First-principles data

At the a learned potential, quasi-harmonic to first order, on a structure that the potential relaxed and DFT didn't level, Ni$_3$CoO$_4$ (I4/mmm) shows a MLIP-predicted c-axis CTE at 300 K of 9.5 ×10⁻⁶ K⁻¹.